Computed values

[DFT-r2SCAN] Ba₂Pt₄CuAs₃ (P4̄m2, No. 115): electric field gradient (EFG) Vzz at barium nuclei = -2.30 ×10²¹ V/m², η of the EFG at Ba = 0.73, magnitude of the Ba quadrupole coupling constant = 13.1 MHz, maximum barium nuclear quadrupole resonance (NQR) frequency = 7.12 MHz, electric field gradient (EFG) Vzz at copper nuclei = 2.22 ×10²¹ V/m², η of the EFG at Cu = 0.00
[DFT-r2SCAN] Zr5Ni2Al (I4/mmm): electric field gradient (EFG) Vzz at nickel nuclei = -0.88 ×10²¹ V/m², η of the EFG at Ni = 0.00, magnitude of the Ni quadrupole coupling constant = 3.43 MHz, maximum nickel nuclear quadrupole resonance (NQR) frequency = 1.72 MHz, electric field gradient (EFG) Vzz at aluminum nuclei = 0.18 ×10²¹ V/m², η of the EFG at Al = 0.00
[DFT-r2SCAN] Y₅ScCu₄ (P4/mmm, No. 123): electric field gradient (EFG) Vzz at scandium nuclei = 0.13 ×10²¹ V/m², η of the EFG at Sc = 0.00, magnitude of the Sc quadrupole coupling constant = 0.690 MHz, maximum scandium nuclear quadrupole resonance (NQR) frequency = 0.148 MHz
[DFT-r2SCAN] La₃TiP₅ (P6₃/mcm, No. 193): electric field gradient (EFG) Vzz at lanthanum nuclei = -8.19 ×10²¹ V/m², η of the EFG at La = 0.70, magnitude of the La quadrupole coupling constant = 40.8 MHz, maximum lanthanum nuclear quadrupole resonance (NQR) frequency = 8.29 MHz, electric field gradient (EFG) Vzz at titanium nuclei = -2.72 ×10²¹ V/m², η of the EFG at Ti = 0.00
[r2SCAN+rVV10] Ca₂PdBi₂ (C2/m, No. 12): electric field gradient (EFG) Vzz at palladium nuclei = 4.33 ×10²¹ V/m², η of the EFG at Pd = 0.61, magnitude of the Pd quadrupole coupling constant = 69.0 MHz, maximum palladium nuclear quadrupole resonance (NQR) frequency = 19.5 MHz
[r2SCAN+rVV10] C₁₃H₁₆F₃NO (P1̄, No. 2): electric field gradient (EFG) Vzz at oxygen nuclei = -14.8 ×10²¹ V/m², η of the EFG at O = 0.30, magnitude of the O quadrupole coupling constant = 9.14 MHz, maximum oxygen nuclear quadrupole resonance (NQR) frequency = 2.70 MHz, electric field gradient (EFG) Vzz at nitrogen nuclei = -7.53 ×10²¹ V/m², η of the EFG at N = 0.41
[r2SCAN+U] CsNiIrF₆ (Imma, No. 74): electric field gradient (EFG) Vzz at cesium nuclei = 0.92 ×10²¹ V/m², η of the EFG at Cs = 0.61, magnitude of the Cs quadrupole coupling constant = 0.076 MHz, maximum cesium nuclear quadrupole resonance (NQR) frequency = 0.016 MHz, electric field gradient (EFG) Vzz at nickel nuclei = -3.67 ×10²¹ V/m², η of the EFG at Ni = 0.07
[r2SCAN+rVV10] KLiAg₂Cl₆ (P1, No. 1): electric field gradient (EFG) Vzz at potassium nuclei = -0.82 ×10²¹ V/m², η of the EFG at K = 0.84, magnitude of the K quadrupole coupling constant = 1.19 MHz, maximum potassium nuclear quadrupole resonance (NQR) frequency = 0.662 MHz, electric field gradient (EFG) Vzz at lithium nuclei = -0.07 ×10²¹ V/m², η of the EFG at Li = 0.37
[DFT-r2SCAN] V₃Ru₄Ge (Pmmm, No. 47): electric field gradient (EFG) Vzz at germanium nuclei = 4.86 ×10²¹ V/m², η of the EFG at Ge = 0.06, magnitude of the Ge quadrupole coupling constant = 23.0 MHz, maximum germanium nuclear quadrupole resonance (NQR) frequency = 3.83 MHz
[r2SCAN+rVV10] HgGaPaBr₆ (P3̄1c, No. 163): electric field gradient (EFG) Vzz at bromine nuclei = -7.29 ×10²¹ V/m², η of the EFG at Br = 0.80, magnitude of the Br quadrupole coupling constant = 54.4 MHz, maximum bromine nuclear quadrupole resonance (NQR) frequency = 30.0 MHz
[r2SCAN+U] GdMn₃V₄O₁₂ (R3̄, No. 148): electric field gradient (EFG) Vzz at gadolinium nuclei = -2.18 ×10²¹ V/m², η of the EFG at Gd = 0.00, magnitude of the Gd quadrupole coupling constant = 66.9 MHz, maximum gadolinium nuclear quadrupole resonance (NQR) frequency = 33.5 MHz, electric field gradient (EFG) Vzz at manganese nuclei = 11.1 ×10²¹ V/m², η of the EFG at Mn = 0.36
[r2SCAN+rVV10] Zn₄AsPI₂ (I4̄, No. 82): electric field gradient (EFG) Vzz at zinc nuclei = -13.5 ×10²¹ V/m², η of the EFG at Zn = 0.33, magnitude of the Zn quadrupole coupling constant = 39.9 MHz, maximum zinc nuclear quadrupole resonance (NQR) frequency = 11.7 MHz, electric field gradient (EFG) Vzz at arsenic nuclei = 1.06 ×10²¹ V/m², η of the EFG at As = 0.00
[r2SCAN+rVV10] Y₂InS (R3̄m, No. 166): electric field gradient (EFG) Vzz at yttrium nuclei = 0.99 ×10²¹ V/m², η of the EFG at Y = 0.00, electric field gradient (EFG) Vzz at indium nuclei = -26.4 ×10²¹ V/m², η of the EFG at In = 0.00, magnitude of the In quadrupole coupling constant = 492 MHz, maximum indium nuclear quadrupole resonance (NQR) frequency = 82.0 MHz
[DFT-r2SCAN] AcScUO₆ (P3̄1c, No. 163): electric field gradient (EFG) Vzz at uranium nuclei = 33.4 ×10²¹ V/m², η of the EFG at U = 0.00, electric field gradient (EFG) Vzz at oxygen nuclei = 0.97 ×10²¹ V/m², η of the EFG at O = 0.45, magnitude of the O quadrupole coupling constant = 0.600 MHz, maximum oxygen nuclear quadrupole resonance (NQR) frequency = 0.173 MHz
[r2SCAN+U] Bi2NiO6 (P42/mnm): electric field gradient (EFG) Vzz at bismuth nuclei = -13.6 ×10²¹ V/m², η of the EFG at Bi = 0.74, magnitude of the Bi quadrupole coupling constant = 139 MHz, maximum bismuth nuclear quadrupole resonance (NQR) frequency = 22.1 MHz, electric field gradient (EFG) Vzz at nickel nuclei = -0.95 ×10²¹ V/m², η of the EFG at Ni = 0.63
[DFT-r2SCAN] Zr₂NiC (Cmcm, No. 63): electric field gradient (EFG) Vzz at nickel nuclei = -9.44 ×10²¹ V/m², η of the EFG at Ni = 0.73, magnitude of the Ni quadrupole coupling constant = 37.0 MHz, maximum nickel nuclear quadrupole resonance (NQR) frequency = 20.1 MHz, electric field gradient (EFG) Vzz at carbon nuclei = -0.91 ×10²¹ V/m², η of the EFG at C = 0.03